DFT results

[PBE] cubic Ca₃AsN: net magnetic moment μ = 0.0 μB per atom
[GFN1-xTB (tight binding)] Al₂InPAs₂ (P3m1, trigonal), uniaxially strained by -0.75% along [11̄00]: strain energy Es = 0.245 meV per atom, uniaxial stress (tension positive) = -0.477 GPa